1. tetragonal ordered In0.8Al0.2As (I-4): PBE0 computed bandgap energy 1.4 eV
2. tetragonal Zr3Sc (P4/mmm), in the YZr3 lattice: HSE06 hybrid DFT lowest ω_opt(Γ) (< 0 if imaginary) 69.26 cm-1
3. tetragonal TlTh2H4 (I4/mcm): HSE06 hybrid DFT computed bandgap energy 0.0 eV
4. monoclinic CuCoPtTi (P2_1/m): r2SCAN meta-GGA enthalpy of formation -0.4 eV per atom